Computed values

Nb4C3N (P2/c)
functional: r2SCAN
ħω_p: 5.09 eV
root-mean-square Fermi velocity: 6.44 ×10⁵ m/s
bulk resistivity × electron mean free path: 12.7 ×10⁻¹⁶ Ω m²
smallest intraband plasma frequency: 4.61 eV
maximum plasma energy ħω_p: 5.65 eV
product of resistivity and electron mean free path along the most favourable axis: 10.6 ×10⁻¹⁶ Ω m²

Ca5Zn4Al (P4/mmm)
functional: r2SCAN
450 nm reflectance: 59 %
550 nm reflectance: 53 %
633 nm reflectance: 48 %
650 nm reflectance: 48 %

GaAl3Sb4 (Pmn21)
functional: HSE06+D3
average volume per atom: 28.0 Å3/atom

MgCo4Ga11 (P2/m)
functional: r2SCAN
Vzz(Mg): -3.98 ×10²¹ V/m²
η of the EFG at Mg: 0.02
Mg quadrupolar coupling magnitude: 19.1 MHz
highest zero-field quadrupole resonance frequency of the Mg nuclei: 5.74 MHz